Calculated properties

Sc-Zn-Sn compound Sc₂Zn₃Sn₃ [Pmmm]
functional: DFT (r2SCAN)
states at Fermi level with spin-orbit coupling: 0.40 per eV per atom

nickel chromium telluride Ni₂CrTe₃ [P2₁/m]
functional: r2SCAN+rVV10
sizes of spin moments (with spin-orbit coupling, Cr): 2.94 μB
sizes of spin moments (with spin-orbit coupling, Te): 0.12 μB

cobalt tin nitride Co₃SnN [Fd3̄m]
functional: DFT (r2SCAN)
wavelength (dip in reflectance): 390 nm
reflectance (dip in reflectance): 47 %

manganese tin germanide MnSnGe [I4mm]
functional: rSCAN
formation energy: 0.17 eV per atom

LaSb₅O₁₂(0001) surface [R3̄m], half a plane of La termination above Sb, from the bulk band edges
functional: hybrid DFT (HSE06)
surface electron affinity: 2.01 eV

BaSnF6 [R-3], K on Ba's site
functional: r2SCAN with HSE06 band edges
remark: further charges may be stable
zero phonon line (electron capture at charge 0): 5.59 eV
relaxation energy (electron capture at charge 0): 2.77 eV
mean phonon energy (electron capture at charge 0): 48 meV
lower bound on the Huang Rhys factor (electron capture at charge 0): 58.1
classical barrier to nonradiative capture (electron capture at charge 0): 0.72 eV
emission peak if radiative (electron capture at charge 0): 2.82 eV

bismuth indium sulfide Bi₃InS₆ [R3m], biaxial ε∥ = +4.5%, (0001) plane
functional: PET-MAD-S 1.6+D3(BJ) (machine-learned potential)
lowest optical phonon at the zone centre (negative if imaginary): 17.87 cm⁻¹

Li5TcO5 [C2/m]
functional: r2SCAN shifted to the HSE06 gap
computed onset above band gap: 0.20 eV
onset of direct absorption at 10 per μm: 2.01 eV
direct absorption at 589 nm: 8.8 per μm
efficiency of an ideal solar cell 0.5 μm thick by direct absorption: 18.6 %

lanthanum actinium hydride LaAcH₆ [R3̄m]
functional: DFT (r2SCAN)
mean Bader charge (La): 1.89 e
mean Bader charge (Ac): 1.99 e
mean Bader charge (H): -0.65 e

Sc-Hf-Ag compound Sc₂HfAg [P4/mmm]
functional: DFT (r2SCAN)
width of hyperbolic range: 0.00 eV
mean interband ε2 from 800 to 2500 nm: 34

iron scandium titanium oxide FeSc₂TiO₆ [P1]
functional: r2SCAN+U
electrons per atom (filled shells, Fe 3d): 6.1
band centre from the valence band top (filled shells, Fe 3d): -3.49 eV
electrons per atom (filled shells, Sc 3d): 1.2
band centre from the valence band top (filled shells, Sc 3d): -4.36 eV
electrons per atom (filled shells, Ti 3d): 1.9
band centre from the valence band top (filled shells, Ti 3d): -4.67 eV

Ca-Ir-Ga compound Ca₂Ir₃Ga₅ [Ibam]
functional: DFT (r2SCAN)
bulk modulus: 120 GPa